Task: estimate the r²SCAN result for TiRu3O8 in No. 71.
Answer: formation energy -1.66 eV/atom

Q: What does r²SCAN give for Nb4ZnC2 in Cmcm?
A: The states at the Fermi level is 0.41 per eV per atom.

Task: estimate the r²SCAN result for ScV2Ru3 in No. 123.
Answer: field gradient Vzz (Sc) -0.02 ×10²¹ V/m², field gradient Vzz (V) -0.52 ×10²¹ V/m², field gradient's asymmetry (V) 0.00, quadrupole coupling size (V) 0.657 MHz and highest NQR line (V) 0.141 MHz

Task: estimate the r2SCAN+rVV10 with HSE06 band edges result for Pbcn Mo2C (010)/F-43m GaN (110) (remark: this method failed a lab check: a barrier's change between two metals on one substrate).
Answer: electron barrier 0.802 eV and hole barrier 2.20 eV

Q: What does r²SCAN give for CuVTe2 in No. 11?
A: The magnetisation is 0.25 T and the spin polarisation at Fermi level is 81 %.

Q: What does vdW-DF-C09 give for CoNi5Cu4 in No. 123?
A: The calculated band gap is 0.00 eV.

Q: What does r²SCAN give for CaPdNpSe3 in No. 11?
A: The calculated band gap with spin-orbit coupling is 0.00 eV.

Q: What does r²SCAN give for Ti2Ni5Ir in No. 55?
A: The mean Bader charge (Ti) is 1.50 e, the mean Bader charge (Ni) is -0.38 e and the mean Bader charge (Ir) is -1.11 e.

Task: estimate the r2SCAN+U result for Li2CuRhF8 in No. 65.
Answer: formation energy -2.28 eV/atom

Task: estimate the r²SCAN result for BaIr2Ge2 in No. 70.
Answer: states at the Fermi level per eV per atom of its element (Ba 5d) 0.31, states at the Fermi level per eV per atom of its element (Ir 5d) 0.52, states at the Fermi level per eV per atom of its element (Ge 4s) 0.033 and states at the Fermi level per eV per atom of its element (Ge 4p) 0.22

Task: estimate the PET-OMAD-S (machine-learned potential) result for CaCuPtSi2 in I-4m2 (+1.2% biaxial strain in the (001) plane).
Answer: lowest optical phonon at the zone centre (negative if imaginary) 83.32 cm⁻¹

Measurements on undoped BN (zinc blende, F-43m) find a band gap of 6.1 eV (indirect).
Q: What does r2SCANh give for Cr on the B site in boron nitride in No. 216 (1 in every 27 substituted)?
A: The calculated widest gap near the Fermi level is 2.493 eV, the calculated gap between filled and empty levels is 0.000 eV, the net spin moment of the cell is 3 μB and the largest spin moment on one atom is 2.740 μB.

Experimentally, CuWO4 (P-1) has a formation enthalpy of -1105 kJ/mol (298 K).
Q: What does r2SCAN+U give for monoclinic wolframite-type copper tungstate?
A: The formation energy is -1.73 eV/atom.

Q: What does r²SCAN give for paracostibite (cobalt antimony sulfide)?
A: The band gap's slope at 300 K (by vibrations at a fixed lattice) is -0.25 meV/K, the band gap's zero point shift (by vibrations at a fixed lattice) is -46 meV and the band gap's shift at 300 K (by vibrations at a fixed lattice) is -95 meV.

Task: estimate the r2SCAN+rVV10 result for ZrRuCl6 in No. 157.
Answer: lowest optical phonon at the zone centre (negative if imaginary) 61.07 cm⁻¹

Task: estimate the r2SCAN+DMFT at 600 K with no U on the anions result for ScTiO in No. 129.
Answer: weight of the conductivity under 0.5 eV by DMFT, as a share of the bands' 97 %, daylight transmittance of a metal's 10 nm film by DMFT 48 %, solar absorptance of a flat surface by DMFT 46.2 %, absorption coefficient at 5000 nm by DMFT 33.7 per μm, reflectance at 5000 nm by DMFT 90 % and paramagnet's gap in DMFT's optics 0.0 eV

Q: What does r²SCAN give for AgScS2 in No. 12?
A: The electron density of states mass is 1.6 m_e, the effective density of conduction states at 300 K is 5e+19 per cm³, the distance to the next conduction band is 0.14 eV, the hole mass is 0.41 m_e, the hole density of states mass is 0.47 m_e and the effective density of valence states at 300 K is 8e+18 per cm³.

Task: estimate the r²SCAN result for V2C in P-3m1 (on the lattice of Ta2C) (remark: without LO-TO splitting).
Answer: highest zone-center phonon 588 cm-1

Q: What does r²SCAN give for TiGe2 on BeTe (001)?
A: The interface energy is 0.957 J/m².

Q: What does PET-MAD-S 1.6 (machine-learned potential) give for Cd4HgS4Se in No. 160?
A: The lowest optical phonon at the zone centre (negative if imaginary) is 19.60 cm⁻¹, the mean lattice thermal conductivity at 300 K is 1.213 W/(m K), the lattice thermal conductivity across the c axis at 300 K is 1.599 W/(m K) and the mean lattice thermal conductivity at 300 K with a single isotope of each element is 1.238 W/(m K).

Q: What does r²SCAN give for Li9Ge4 in No. 63?
A: The unscreened plasma energy of free electrons is 3.82 eV, the least unscreened plasma energy over polarisations is 3.31 eV, the lowest plasmon is 13.42 eV, the sunlight absorbed by an opaque piece is 53 % and the width of hyperbolic range is 0.00 eV.

Task: estimate the r²SCAN result for Mg6PdAu2 in No. 164.
Answer: volume 18.2 Å³/atom

Q: What does MS-PBEl give for LaIrSb in No. 109?
A: The volume is 24.9 Å³/atom.

Task: estimate the r²SCAN result for MgCu2SiS2TeSe in No. 9.
Answer: density 4.290 g/cm³, mean distance to the nearest neighbour 2.312 Å, lattice constant a 10.84 Å, lattice constant b 7.881 Å, lattice constant c 8.159 Å and β of the conventional cell 90.40 °

Q: What does r2SCAN+rVV10 give for Ba2LuInSe5 in No. 36 (T = 300 K)?
A: The lattice thermal conductivity (a) is 3.0 W/(m K), the lattice thermal conductivity (b) is 0.93 W/(m K) and the lattice thermal conductivity (c) is 1.3 W/(m K).

Task: estimate the r²SCAN result for VCoAs in No. 62 (T = 300 K).
Answer: lattice thermal conductivity (a) 15 W/(m K), lattice thermal conductivity (b) 16 W/(m K) and lattice thermal conductivity (c) 16 W/(m K)

Q: What does PET-OMat-S (machine-learned potential) give for InGaWO6 in No. 113 (remark: without LO-TO splitting)?
A: The highest zone-center phonon is 804 cm-1.

Q: What does r2SCAN+rVV10 give for Cs2RbMgCl5 in No. 71?
A: The field gradient Vzz (Cs) is -8.26 ×10²¹ V/m², the field gradient's asymmetry (Cs) is 0.12, the quadrupole coupling size (Cs) is 0.685 MHz, the highest NQR line (Cs) is 0.147 MHz, the field gradient Vzz (Rb) is 3.06 ×10²¹ V/m² and the field gradient's asymmetry (Rb) is 0.48.

Task: estimate the r2SCAN+U result for La2ZnMnO6 in P21/c.
Answer: electron effective mass 2.20 m_e

Task: estimate the HSE result for H on O's site in cubic Y2O3 in Ia-3.
Answer: zero phonon line (hole capture at charge 0) 4.91 eV, relaxation energy (hole capture at charge 0) 1.10 eV, mean phonon energy (hole capture at charge 0) 61 meV, lower bound on the Huang Rhys factor (hole capture at charge 0) 18.1, classical barrier to nonradiative capture (hole capture at charge 0) 3.28 eV and emission peak if radiative (hole capture at charge 0) 3.80 eV

Q: What does HSE give for N on O's site next to O on N's site in Si2N2O in Cmc21?
A: The binding energy (positive if they attract) (N_O(0) + O_N(+1) → N_O–O_N(+1)) is 0.05 eV, the binding energy (positive if they attract) (N_O(-1) + O_N(+1) → N_O–O_N(0)) is 1.05 eV and the binding energy (positive if they attract) (N_O(-1) + O_N(-1) → N_O–O_N(-2)) is 0.12 eV.

Q: What does r²SCAN give for Mg6ZnBi in Amm2?
A: The unscreened plasma energy of free electrons is 4.99 eV, the least unscreened plasma energy over polarisations is 4.26 eV, the lowest plasmon is 11.44 eV, the plasmonic quality −ε1/ε2 at 633 nm is 0.85, the sunlight absorbed by an opaque piece is 20 % and the daylight through a 10 nm film is 14 %.